With derived from AMSET without the carriers' screening of phonons (r²SCAN's bands fitted to HSE06's, with spin-orbit coupling), and from the phonons' Boltzmann equation (r²SCAN+rVV10), we obtain for Mg2CdTe3 (magnesium cadmium telluride) [#44] (temperature: 300) an n-type zT_max at 600 K with κ_lat extrapolated from 300 K of 0.089.